DFT results

orthorhombic perovskite sodium magnesium hydride
functional: r2SCAN
average Bader volume per Na atom: 9.1 Å^3
average Bader volume per Mg atom: 5.8 Å^3
average Bader volume per H atom: 13.3 Å^3

HfZr2Se6 [P-3m1]
functional: r2SCAN+rVV10
average Bader volume per Hf atom: 13.1 Å^3
average Bader volume per Zr atom: 13.2 Å^3
average Bader volume per Se atom: 31.6 Å^3

Sc4TcTl3 [P4/mmm]
functional: r2SCAN
average Bader volume per Sc atom: 12.5 Å^3
average Bader volume per Tc atom: 26.1 Å^3
average Bader volume per Tl atom: 31.7 Å^3

Y3Mg2Au3 [P6_3/mcm]
functional: r2SCAN
average Bader volume per Y atom: 18.0 Å^3
average Bader volume per Mg atom: 7.1 Å^3
average Bader volume per Au atom: 39.0 Å^3

Ta2Co5AlB2 [P4/mbm]
functional: r2SCAN
average Bader volume per Ta atom: 12.8 Å^3
average Bader volume per Co atom: 12.4 Å^3
average Bader volume per Al atom: 5.7 Å^3
average Bader volume per B atom: 7.8 Å^3

Cs2YNpO6 [R-3m]
functional: r2SCAN
average Bader volume per Cs atom: 32.3 Å^3
average Bader volume per Y atom: 13.1 Å^3
average Bader volume per Np atom: 13.2 Å^3
average Bader volume per O atom: 15.8 Å^3

sodium trichloride [Pnma]
functional: r2SCAN
average Bader volume per Na atom: 10.6 Å^3
average Bader volume per Cl atom: 28.3 Å^3

Sr2SnTe4 [Ama2]
functional: r2SCAN+rVV10
average Bader volume per Sr atom: 21.4 Å^3
average Bader volume per Sn atom: 23.8 Å^3
average Bader volume per Te atom: 47.5 Å^3